Os₂NaCs₃O₉ (space group P6₃/mmc, #194)
functional: DFT (r2SCAN)
mean electron effective mass: 17.00 m_e

Cr₂Ba₂CsF₁₁ (space group I4/mmm, #139)
functional: r2SCAN+U
gap slope with pressure: -3.1 meV/GPa
calculated gap slope with log volume: 0.13 eV
calculated least direct gap slope with log volume: -0.49 eV
log moment slope with log volume: 0.03
hydrostatic bulk modulus: 40.9 GPa

Be₂MgSrH₈ (space group P-3, #147)
functional: DFT (r2SCAN)
electron density of states mass: 2.2 m_e
effective density of conduction states at 300 K: 8.1e+19 per cm³
distance to the next conduction band: 1.40 eV
hole mass: 1.5 m_e
hole density of states mass: 4.7 m_e
effective density of valence states at 300 K: 2.5e+20 per cm³

BiBa₄O₆ (space group R-3c, #167), -2.4% biaxial strain in the (10-10) plane
functional: hybrid DFT (HSE06)
calculated band gap: 0.0 eV

HfTa4NbC6 (space group P3m1)
functional: rSCAN
formation energy: -0.8 eV/atom

PdRb₅O₂I (space group P4/mmm, #123)
functional: hybrid DFT (HSE06)
calculated band gap: 1.4 eV

Pd₅Te (space group C2/m, #12)
functional: DFT (r2SCAN)
states at the Fermi level per eV per atom of its element (Pd 4d): 0.59
states at the Fermi level per eV per atom of its element (Te 5s): 0.082
states at the Fermi level per eV per atom of its element (Te 5p): 0.53

cubic perovskite SrCsF₃
functional: hybrid DFT (HSE06)
calculated widest gap near the Fermi level: 8.324 eV
calculated gap between filled and empty levels: 8.324 eV

ZrPd6Sb (space group P4/mmm)
functional: PET-OMAD-S (machine-learned potential)
formation energy: -0.6 eV/atom

Ti₄Sr₃BaO₁₂ (space group I4mm, #107)
functional: DFT (r2SCAN)
electron mass (in the ab plane): 0.46 m_e
electron mass (along c): 9.3 m_e

K₂RbTeH (space group P4/mmm, #123)
functional: LMBJ
calculated band gap: 4.1 eV

MnHg₃Br₈ (space group R-3m, #166)
functional: r2SCAN+U+rVV10
sizes of spin moments (with spin-orbit coupling, Mn): 4.58 μB

AlAgBr₄ (space group P-42c, #112)
functional: DFT (r2SCAN)
volume: 34 Å³/atom

MoS₃ (space group Imma, #74)
functional: HISS
volume: 19 Å³/atom

InPt₄Sr₂Sb₃ (space group P-4m2, #115)
functional: DFT (r2SCAN)
volume: 23 Å³/atom

GaSn₂Zr (space group I4/mmm, #139)
functional: hybrid DFT (HSE06)
lowest optical phonon at the zone centre (negative if imaginary): 77.89 cm⁻¹